DFT results

TiPd$_3$Pt$_6$ (P2$_1$/m) by r2SCAN → E_above_hull 25 meV atom⁻¹, cohesive energy 5.50 eV per atom, electronic density of states at the Fermi level N(E$_F$) 1.03 per eV per atom, bare electronic specific heat coefficient γ 24.3 mJ/(mol K²), crystallographic density D$_x$ 16.86 g/cc, energy of formation including the spin-orbit interaction -0.383 eV per atom
Ba$_2$EuUO$_6$ (P2$_1$/c) by r2SCAN → E_above_hull 0.0 meV atom⁻¹, cohesive energy 6.27 eV per atom, electronic density of states at the Fermi level N(E$_F$) 1.07 per eV per atom, bare electronic specific heat coefficient γ 25.1 mJ/(mol K²), crystallographic density D$_x$ 7.43 g/cc, energy of formation including the spin-orbit interaction -3.421 eV per atom
Sr$_2$NiAuSn$_4$ (Amm2) by r2SCAN → E_above_hull 15 meV atom⁻¹, cohesive energy 3.66 eV per atom, electronic density of states at the Fermi level N(E$_F$) 0.37 per eV per atom, bare electronic specific heat coefficient γ 6.96 mJ/(mol K²), crystallographic density D$_x$ 7.26 g/cc, energy of formation including the spin-orbit interaction -0.576 eV per atom
CaRh$_2$Sn (Fm-3m) by r2SCAN → E_above_hull 30 meV atom⁻¹, cohesive energy 4.63 eV per atom, electronic density of states at the Fermi level N(E$_F$) 0.30 per eV per atom, bare electronic specific heat coefficient γ 2.80 mJ/(mol K²), crystallographic density D$_x$ 8.67 g/cc, energy of formation including the spin-orbit interaction -0.573 eV per atom
SrCa$_5$Bi$_6$ (P2/m) by r²SCAN+rVV10 → E_above_hull 81 meV atom⁻¹, cohesive energy 3.23 eV per atom, electronic density of states at the Fermi level N(E$_F$) 0.27 per eV per atom, bare electronic specific heat coefficient γ 7.6 mJ/(mol K²), crystallographic density D$_x$ 6.86 g/cc, energy of formation including the spin-orbit interaction -0.870 eV per atom
LaIrCuZn (R3m) by r2SCAN → E_above_hull 73 meV atom⁻¹, cohesive energy 4.55 eV per atom, electronic density of states at the Fermi level N(E$_F$) 0.53 per eV per atom, bare electronic specific heat coefficient γ 5.00 mJ/(mol K²), crystallographic density D$_x$ 9.62 g/cc, energy of formation including the spin-orbit interaction -0.429 eV per atom
NbPt (P4/mmm) by r2SCAN → E_above_hull 0.0 meV atom⁻¹, cohesive energy 6.77 eV per atom, electronic density of states at the Fermi level N(E$_F$) 0.56 per eV per atom, bare electronic specific heat coefficient γ 2.64 mJ/(mol K²), crystallographic density D$_x$ 14.8 g/cc, energy of formation including the spin-orbit interaction -0.705 eV per atom
Sc$_2$Mn$_2$Co$_{15}$ (R-3m) by r2SCAN → E_above_hull 38 meV atom⁻¹, cohesive energy 4.61 eV per atom, electronic density of states at the Fermi level N(E$_F$) 0.60 per eV per atom, bare electronic specific heat coefficient γ 26.6 mJ/(mol K²), crystallographic density D$_x$ 7.66 g/cc